Computed values

Crystal, Symmetry, Case, Method, Result
Ni₆AuZn₂, C2/m, -, r2SCAN with spin–orbit coupling, magnetic anisotropy field 3.9 T; magnetic hardness parameter 2.66; spin magnetisation 0.28 T
MgZn4O5, P3m1, at 300 K, r²SCAN, median free path (heat carriers) 74 nm; median speed (heat carriers) 2.8 km/s; median lifetime (heat carriers) 32 ps